TbS [Pm-3m] / DFT (PBEsol) / unit cell volume (2 atoms) 38.02 Å³
Li7O2Cl3 [I4/mmm] / MACE-MPA-0 (machine-learned potential) / unit cell volume 314.5 Å³ / number of formula units Z 2
Sr2ZrSnO6 [Fm-3m] / PET-OMat-S (machine-learned potential) / unit cell volume 568.1 Å³ / number of atoms in the cell 40 / volume per atom 14.20 Å³
Pb4SSe3 [Pmm2] / DFT-LDA (remark: doubtful) / unit cell volume 216.1 Å³ / number of formula units Z 1
ZrIrRhIn [I-4m2] / DFT-LDA / unit cell volume (8 atoms) 131.1 Å³
CdTiN2 [I-42d] / MS1 / unit cell volume (16 atoms) 224.9 Å³
Pt6Zn5Ge [Immm] / r2SCAN meta-GGA / unit cell volume 345.4 Å³ / number of atoms in the cell 24
BaSrAl4O8 [P-31m] / MACE-MPA-0 (machine-learned potential) / unit cell volume 196.8 Å³ / number of formula units Z 1 / volume per atom 14.05 Å³
Ta3Fe3BiSb2 [P3m1] / DFT (PBEsol) / unit cell volume (9 atoms) 156.1 Å³ / volume per atom 17.34 Å³
ZrHf3O8 [Cm] / DFT (PBE) / unit cell volume 354.3 Å³ / number of formula units Z 2 / volume per atom 14.76 Å³
BaAuIn2Ge [I4mm] / DFT (PBEsol) / unit cell volume 251.6 Å³ / number of formula units Z 2
MoRh [P4/mmm] / r2SCAN meta-GGA / unit cell volume 28.97 Å³ / number of formula units Z 1 / volume per atom 14.48 Å³
NiSnSb [Pmn2_1] / r2SCAN+rVV10 / unit cell volume 122.9 Å³ / number of formula units Z 2 / volume per atom 20.49 Å³
ZrTi4N5 [C2/m] / PET-OMat-S (machine-learned potential) / unit cell volume 203.5 Å³ / number of formula units Z 2
NbSe2I2 [C2/m] / rev-vdW-DF2 / unit cell volume 604.0 Å³ / number of atoms in the cell 20
Mg17IrZn11 [Cm] / r2SCAN meta-GGA / unit cell volume (58 atoms) 1041 Å³